DFT results

| Crystal | Functional | Binding energy E$_b$ [meV/Å²] | Interlayer separation [Å] | Interface dipole [eV] |
|---|---|---|---|---|
| HfSe$_2$/PtSe$_2$ heterobilayer | r2SCAN+rVV10 | 14.5 | 3.43 | 0.0160 |
| HfSSe/HfS$_2$ heterobilayer | r2SCAN+rVV10 | 13.8 | 3.36 | -0.00449 |
| MgAl$_2$Se$_4$/phosphorene heterobilayer | r2SCAN+rVV10 | 14.8 | 3.62 | -0.106 |
| WSi$_2$N$_4$/SbI$_3$ heterobilayer | r2SCAN+rVV10 | 13.85 | 3.536 | -0.056 |